Calculated properties

MoScCa2O6 (P21/c, monoclinic)
functional: r²SCAN+U
isochoric heat capacity (50 K): 22 J/(mol K)
isochoric heat capacity (100 K): 77 J/(mol K)
isochoric heat capacity (200 K): 158 J/(mol K)
isochoric heat capacity (298 K): 196 J/(mol K)
isochoric heat capacity (600 K): 233 J/(mol K)
isochoric heat capacity (1000 K): 243 J/(mol K)

InCuSe2 (P3m1, trigonal)
functional: r²SCAN+rVV10
isochoric heat capacity (50 K): 41.2 J/(mol K)
isochoric heat capacity (100 K): 72.4 J/(mol K)
isochoric heat capacity (200 K): 91.2 J/(mol K)
isochoric heat capacity (298 K): 95.6 J/(mol K)
isochoric heat capacity (600 K): 98.8 J/(mol K)
isochoric heat capacity (1000 K): 99.2 J/(mol K)

Ru2Ba5O9Cl2 (P63/mmc, hexagonal)
functional: DFT-r2SCAN
isochoric heat capacity (50 K): 121 J/(mol K)
isochoric heat capacity (100 K): 227 J/(mol K)
isochoric heat capacity (200 K): 333 J/(mol K)
isochoric heat capacity (298 K): 382 J/(mol K)
isochoric heat capacity (600 K): 428 J/(mol K)
isochoric heat capacity (1000 K): 441 J/(mol K)

AlZn7 (P-6m2, hexagonal)
functional: DFT-r2SCAN
energy above hull: 28 meV/atom
cohesive energy: 1.71 eV/atom
states at Fermi level: 0.21 per eV per atom
unenhanced Sommerfeld coefficient: 3.92 mJ/(mol K²)
density: 6.81 g/cm³

Co21Cr2B6 (Fm-3m, cubic)
functional: DFT-r2SCAN
energy above hull: 60 meV/atom
cohesive energy: 5.02 eV/atom
states at Fermi level: 0.93 per eV per atom
unenhanced Sommerfeld coefficient: 63.8 mJ/(mol K²)
density: 8.33 g/cm³

NbHf5C5 (C2/m, monoclinic)
functional: DFT-r2SCAN
energy above hull: 75 meV/atom
cohesive energy: 7.86 eV/atom
states at Fermi level: 0.26 per eV per atom
unenhanced Sommerfeld coefficient: 6.8 mJ/(mol K²)
density: 11.87 g/cm³
formation energy with spin-orbit coupling: -0.923 eV/atom

RhTiAs (Pnma, orthorhombic)
functional: DFT-r2SCAN
isochoric heat capacity (50 K): 15.0 J/(mol K)
isochoric heat capacity (100 K): 42.0 J/(mol K)
isochoric heat capacity (200 K): 63.3 J/(mol K)
isochoric heat capacity (298 K): 69.3 J/(mol K)
isochoric heat capacity (600 K): 73.5 J/(mol K)
isochoric heat capacity (1000 K): 74.4 J/(mol K)

Ni6Fe5V (C2/m, monoclinic)
functional: DFT-r2SCAN
energy above hull: 20 meV/atom
cohesive energy: 4.77 eV/atom
states at Fermi level: 0.54 per eV per atom
unenhanced Sommerfeld coefficient: 15.4 mJ/(mol K²)
density: 8.38 g/cm³

SrP (P-62m, hexagonal)
functional: r²SCAN+rVV10
vibrational entropy (50 K): 6.4 J/(mol K)
vibrational entropy (100 K): 22.0 J/(mol K)
vibrational entropy (200 K): 48.2 J/(mol K)
vibrational entropy (298 K): 66.2 J/(mol K)
vibrational entropy (600 K): 99.8 J/(mol K)
vibrational entropy (1000 K): 125.0 J/(mol K)

Co3Ir (Imm2, orthorhombic), biaxially strained by +1.6% in the (001) plane
functional: PBEsol+DMFT
electronic heat capacity coefficient γ: 47.52 mJ/(mol K²)

Hf2NbTe2 (I4/mmm)
functional: r²SCAN+rVV10
energy above hull: 0.0 meV/atom
cohesive energy: 5.72 eV/atom
states at Fermi level: 0.43 per eV per atom
unenhanced Sommerfeld coefficient: 5.00 mJ/(mol K²)
density: 9.75 g/cm³
formation energy with spin-orbit coupling: -0.686 eV/atom

BiSb2Se4 (Cmcm, orthorhombic)
functional: r²SCAN+rVV10
energy above hull: 106 meV/atom
cohesive energy: 2.93 eV/atom
states at Fermi level: 0.45 per eV per atom
unenhanced Sommerfeld coefficient: 7.49 mJ/(mol K²)
density: 6.68 g/cm³
formation energy with spin-orbit coupling: -0.214 eV/atom

Ti2SSe2Te (P3m1)
functional: PBEsol+DMFT
electronic heat capacity coefficient γ: 4.902 mJ/(mol K²)

Sn4Pd2YbLi (Amm2, orthorhombic)
functional: DFT-r2SCAN
energy above hull: 21 meV/atom
cohesive energy: 3.67 eV/atom
states at Fermi level: 0.43 per eV per atom
unenhanced Sommerfeld coefficient: 8.16 mJ/(mol K²)
density: 8.25 g/cm³
formation energy with spin-orbit coupling: -0.558 eV/atom

Cu2SiO6Se (P-1, triclinic)
functional: PET-OMat, harmonic, at constant volume, on a structure that the potential relaxed and DFT didn't
harmonic heat capacity at 298 K by a learned potential: 186 J/(mol K)

Cr8Mn3CuSe16 (R3m, rhombohedral)
functional: DFT-r2SCAN
energy above hull: 0.0 meV/atom
cohesive energy: 3.78 eV/atom
states at Fermi level: 0.17 per eV per atom
unenhanced Sommerfeld coefficient: 11.2 mJ/(mol K²)
density: 5.34 g/cm³

HoNiGa2 (Cmcm)
functional: DFT-r2SCAN
energy above hull: 0.0 meV/atom
states at Fermi level: 0.36 per eV per atom
unenhanced Sommerfeld coefficient: 3.44 mJ/(mol K²)
density: 8.99 g/cm³

LaAuSi3 (I4mm)
functional: DFT-r2SCAN
energy above hull: 97 meV/atom
cohesive energy: 4.77 eV/atom
states at Fermi level: 0.29 per eV per atom
unenhanced Sommerfeld coefficient: 3.40 mJ/(mol K²)
density: 7.27 g/cm³
formation energy with spin-orbit coupling: -0.516 eV/atom

Ti6Ge (P-6m2)
functional: PET-OMat, harmonic, at constant volume, on a structure that the potential relaxed and DFT didn't
harmonic heat capacity at 298 K by a learned potential: 162.4 J/(mol K)

ZrNb3C4 (Pm-3m)
functional: PBEsol+DMFT
electronic heat capacity coefficient γ: 6.768 mJ/(mol K²)

ZnK3F6 (P21/c, monoclinic)
functional: DFT-r2SCAN
energy above hull: 10 meV/atom
cohesive energy: 3.55 eV/atom
states at Fermi level: 0.69 per eV per atom
unenhanced Sommerfeld coefficient: 16.2 mJ/(mol K²)
density: 3.03 g/cm³

Ni2Hf6CO (C2/m, monoclinic)
functional: PBEsol+DMFT
electronic heat capacity coefficient γ: 10.46 mJ/(mol K²)

CoFeNbTi (F-43m, cubic)
functional: DFT-r2SCAN
energy above hull: 63 meV/atom
cohesive energy: 5.29 eV/atom
states at Fermi level: 0.69 per eV per atom
unenhanced Sommerfeld coefficient: 6.48 mJ/(mol K²)
density: 7.62 g/cm³

TaSiAs (P4/nmm, tetragonal)
functional: PET-OMAD-S (machine-learned potential)
lowest optical phonon at the zone centre (negative if imaginary): 103.4 cm⁻¹
mean linear thermal expansion coefficient at 300 K: 8.309 10⁻⁶/K
thermal expansion coefficient across the c axis at 300 K: 8.846 10⁻⁶/K
thermal expansion coefficient along the c axis at 300 K: 7.234 10⁻⁶/K
mean Grüneisen parameter at 300 K: 1.718
heat capacity at constant pressure at 300 K: 68.07 J/(mol K)